Crystal & Symmetry & Theory & Result \\
\hline
Ca3Ir2B & No. 15 & DFT-r2SCAN & electrons per atom (filled shells, Ir 5d) 8.4; band centre from the Fermi level (filled shells, Ir 5d) -2.52 eV; electrons per atom (filled shells, B 2p) 2.6; band centre from the Fermi level (filled shells, B 2p) -3.39 eV \\
RbIn2CrF6 & No. 58 & r²SCAN+U & electrons per atom (filled shells, Rb 4p) 5.9; band centre from the valence band top (filled shells, Rb 4p) -9.79 eV; electrons per atom (filled shells, In 5s) 1.7; band centre from the valence band top (filled shells, In 5s) -1.40 eV; electrons per atom (filled shells, In 5p) 0.6; band centre from the valence band top (filled shells, In 5p) -3.12 eV \\
Cu2FeAsO6 & P1 & r²SCAN+U & electrons per atom (filled shells, As 4p) 1.1; band centre from the valence band top (filled shells, As 4p) -6.27 eV; electrons per atom (filled shells, O 2p) 5.1; band centre from the valence band top (filled shells, O 2p) -3.51 eV \\
Mn2NiGe2 & No. 26 & DFT-r2SCAN & electrons per atom (filled shells, Ge 4p) 3.1; band centre from the Fermi level (filled shells, Ge 4p) -3.64 eV \\
LaPd2Al3 & P6/mmm & DFT-r2SCAN & electrons per atom (filled shells, La 5d) 2.2; band centre from the Fermi level (filled shells, La 5d) -2.18 eV; electrons per atom (filled shells, La 4f) 0.1; band centre from the Fermi level (filled shells, La 4f) -2.01 eV; electrons per atom (filled shells, Pd 4d) 9.3; band centre from the Fermi level (filled shells, Pd 4d) -3.51 eV \\
Hf3MnFe2 & No. 123 & DFT-r2SCAN & electrons per atom (filled shells, Hf 5d) 3.2; band centre from the Fermi level (filled shells, Hf 5d) -2.25 eV; electrons per atom (filled shells, Mn 3d) 5.7; band centre from the Fermi level (filled shells, Mn 3d) -2.29 eV; electrons per atom (filled shells, Fe 3d) 6.9; band centre from the Fermi level (filled shells, Fe 3d) -1.60 eV \\
KH3F4 & No. 167 & DFT-r2SCAN & electrons per atom (filled shells, K 3p) 6.0; band centre from the valence band top (filled shells, K 3p) -8.32 eV; electrons per atom (filled shells, H 1s) 0.3; band centre from the valence band top (filled shells, H 1s) -4.54 eV; electrons per atom (filled shells, F 2p) 5.6; band centre from the valence band top (filled shells, F 2p) -1.06 eV \\
La5PdSn2 & No. 55 & DFT-r2SCAN & electrons per atom (filled shells, La 5d) 2.1; band centre from the Fermi level (filled shells, La 5d) -1.46 eV; electrons per atom (filled shells, La 4f) 0.1; band centre from the Fermi level (filled shells, La 4f) -1.33 eV; electrons per atom (filled shells, Pd 4d) 9.1; band centre from the Fermi level (filled shells, Pd 4d) -3.59 eV \\
MgPd6Cu5 & No. 71 & DFT-r2SCAN & electrons per atom (filled shells, Pd 4d) 9.5; band centre from the Fermi level (filled shells, Pd 4d) -2.59 eV; electrons per atom (filled shells, Cu 3d) 9.8; band centre from the Fermi level (filled shells, Cu 3d) -2.04 eV \\
TaP4S4Cl5 & P-1 & r²SCAN+rVV10 & electrons per atom (filled shells, Ta 5d) 3.3; electrons per atom (filled shells, P 3p) 3.1; electrons per atom (filled shells, S 3p) 4.3; electrons per atom (filled shells, Cl 3p) 5.3; band centre from the valence band top (filled shells, Cl 3p) -3.07 eV \\
Hf2TaIn & P4/mmm & DFT-r2SCAN & electrons per atom (filled shells, In 5p) 2.4; band centre from the Fermi level (filled shells, In 5p) -2.54 eV \\
Ir3Cu & No. 12 & DFT-r2SCAN & electrons per atom (filled shells, Ir 5d) 7.9; band centre from the Fermi level (filled shells, Ir 5d) -3.66 eV; electrons per atom (filled shells, Cu 3d) 9.7; band centre from the Fermi level (filled shells, Cu 3d) -2.93 eV \\